- trigonal HfZrSbAs (space group P-3m1): PET-MAD-S 1.6 (machine-learned potential) unit cell volume (8 atoms) 176.3 Å³, volume per atom 22.03 Å³
- beta-ThAs2: r2SCAN unit cell volume 145.4 Å³, number of atoms in the cell 6
- hexagonal CuYSn (space group P63mc): LDA unit cell volume 121.1 Å³, number of atoms in the cell 6
- orthorhombic Nb3HfO8 (space group Imm2): MACE-MPA-0 (machine-learned potential) unit cell volume 596.8 Å³, number of atoms in the cell 48